Simulation summary

DFT-PBEsol run on V3Cr2W7 (Immm) finished: unit-cell volume = 340.9 Å³, number of formula units Z = 2, volume per atom = 14.21 Å³
r²SCANh run on Ni₂TmB₂C (No. 139) finished: cell volume V (12 atoms) = 124.9 Å³
DFT-HSE06 run on NiSnF6 (R-3) finished: volume of the conventional unit cell (hexagonal axes) = 335.5 Å³, number of formula units Z = 3, volume per atom = 13.98 Å³
DFT-r2SCAN run on NbO₂F (No. 160) finished: volume of the unit cell (hexagonal axes) = 666.7 Å³, number of atoms in the cell = 36, volume per atom = 18.52 Å³